Crystal & Symmetry & Method & Remark & Result \\
\hline
SrO$_2$ (strontium oxide) & I4/mmm & r²SCAN0 & - & magnetic moment 0.00 μB/formula unit \\
CeMn3Cr4O12 & Im-3 & r²SCAN+U & - & net moment 23.0 μB/formula unit \\
CoH$_6$O$_6$Sr$_2$ & P2$_1$/c & r²SCAN+U & - & net moment 0.00 μB per formula unit \\
OsGe$_2$ (osmium germanide) & C2/m & r²SCAN & - & magnetic moment per formula unit 0.00 μB \\
TeO3 & Imma & r²SCAN & - & magnetic moment 0.00 μB per formula unit \\
Ti7AlH2 & P4/mmm & r²SCAN & - & magnetic moment 1.04 μB per formula unit \\
Mn-Co compound Mn$_2$Co & P-3m1 & r²SCAN & - & total magnetic moment per formula unit 0.00 μB \\
NpOSe & P4/nmm & r²SCAN & - & magnetic moment 3.0 μB/formula unit \\
Lu$_2$O$_5$Se$_2$Ti$_2$ & R3m & r²SCAN & - & total spin moment 0.00 μB per formula unit \\
Ge$_2$La$_6$S$_{14}$Ti & P3 & r²SCAN & - & net magnetic moment per formula unit 0.00 μB \\
CsLu$_2$F$_8$ (cesium lutetium fluoride) & Cmmm & r²SCAN & - & magnetic moment 0.00 μB/formula unit \\
N$_2$NiO$_6$ & Pa-3 & r²SCAN+U & - & net magnetic moment per formula unit 2.00 μB \\
Ba2NiGe2 & P21/m & r²SCAN & - & magnetic moment 0.00 μB per formula unit \\
Li$_2$FeO$_4$ (lithium iron oxide) & Cmcm & mBJ & not the ground state & net magnetic moment 2.00 μB per formula unit \\
AgGe$_2$O$_6$V & C2/c & PBE+U & another spin order may be lower & net moment 2.0 μB per formula unit \\
KUCuS$_3$ (potassium uranium copper sulfide) & Cmcm & HSE06 & - & net magnetic moment per formula unit 2.00 μB \\
AlVO$_4$ (aluminum vanadium oxide) & C222$_1$ & r²SCAN+U & - & total magnetic moment 0.00 μB/formula unit \\
BrH$_3$Si & Cmc2$_1$ & PBE+D3 & - & total spin moment 0.00 μB per formula unit \\
Zr-Fe-In compound Zr$_3$Fe$_8$In & R3m & r²SCAN & - & net moment 15.52 μB/formula unit \\
Cs-Rh-Tl-Pb compound CsRh$_2$TlPb$_5$ & Cmmm & PBE & - & total spin moment per formula unit 0.00 μB \\
CsDyCdTe$_3$ (cesium dysprosium cadmium telluride) & Cmcm & r²SCAN+rVV10 & 4f moments left out & magnetic moment per formula unit 0.00 μB \\
Cl$_2$FeH$_2$ & Cccm & r²SCAN+U+rVV10 & - & net magnetic moment 0.00 μB per formula unit \\
FNTh & R-3m & r²SCAN & - & total spin moment 0.00 μB/formula unit \\
Mn-Ni-Zn compound MnNi$_2$Zn$_4$ & R-3m & GAM & another spin order may be lower & magnetic moment 4.65 μB/formula unit \\
Ba$_2$S$_2$Se$_2$Zr & Pnma & r²SCAN & - & magnetic moment 0.00 μB/formula unit \\
Ge$_2$Si & P-3m1 & r²SCAN & - & net magnetic moment per formula unit 0.00 μB \\
BaK$_7$O$_{24}$PdTa$_7$ & R3m & r²SCANh & - & net moment per formula unit 0.00 μB \\
YBeSi & I41md & r²SCAN & - & total magnetic moment 0.00 μB per formula unit \\
AgCu$_2$PSe$_4$ & I-42m & HSE06 & - & net moment 0.00 μB/formula unit \\
Co-Pt-Ni compound Co$_2$Pt$_2$Ni$_7$ & C2/m & r²SCAN & - & total magnetic moment per formula unit 9.77 μB \\
Y-Ru compound YRu & Pm-3m & r²SCAN & - & magnetic moment 0.00 μB per formula unit \\
As$_2$BaOTi$_2$ & P4/mmm & r²SCAN & - & net magnetic moment per formula unit 0.00 μB \\